Calculated properties

Crystal, Symmetry, Functional, Result
KSc₂InS₄, P6̄m2, r²SCAN, E_above_hull 35 meV atom⁻¹; E_coh per atom 4.66 eV/atom; ρ 3.39 g/cm³
Li₄Y₃SbSe₈, R3̄m, r²SCAN, E_above_hull 7 meV atom⁻¹; E_coh per atom 4.23 eV/atom; ρ 4.68 g/cm³; DFT+SOC formation energy -1.641 eV/atom
Tl2BaThBr8, Pmmm, r2SCAN+rVV10, E_above_hull 70 meV atom⁻¹; E_coh per atom 3.82 eV/atom; ρ 5.55 g/cm³; DFT+SOC formation energy -1.697 eV/atom
NaAc4AuO8, Cmmm, r²SCAN, E_above_hull 0.0 meV atom⁻¹; E_coh per atom 5.86 eV/atom; ρ 8.98 g/cm³; DFT+SOC formation energy -2.911 eV/atom
Co2VS3, P21/m, r2SCAN+rVV10, E_above_hull 139 meV atom⁻¹; E_coh per atom 4.67 eV/atom; ρ 4.34 g/cm³
CsK2Hg2Br7, I4/mmm, r2SCAN+rVV10, E_above_hull 43 meV atom⁻¹; E_coh per atom 2.46 eV/atom; ρ 4.67 g/cm³; DFT+SOC formation energy -1.252 eV/atom
BaGdZn₃GaO₇, P6₃mc, r²SCAN, E_above_hull 0.0 meV atom⁻¹; E_coh per atom 4.93 eV/atom; ρ 6.13 g/cm³
CaWN₃, C2/m, r²SCAN, E_above_hull 72 meV atom⁻¹; E_coh per atom 5.71 eV/atom; ρ 6.34 g/cm³; DFT+SOC formation energy -0.820 eV/atom
Cs₂(O₂)Cl, C2/m, r2SCAN+rVV10, E_above_hull 21 meV atom⁻¹; E_coh per atom 3.24 eV/atom; ρ 4.24 g/cm³
RbGa₃P₆O₂₀, C222₁, r²SCAN, E_above_hull 0.0 meV atom⁻¹; E_coh per atom 5.22 eV/atom; ρ 3.35 g/cm³
Sr₂YbSbBr₃, P4/mmm, r2SCAN+rVV10, E_above_hull 73 meV atom⁻¹; E_coh per atom 3.84 eV/atom; ρ 4.78 g/cm³; DFT+SOC formation energy -1.912 eV/atom
In₂SiO₅, Pnnm, r²SCAN, E_above_hull 71 meV atom⁻¹; E_coh per atom 5.19 eV/atom; ρ 4.90 g/cm³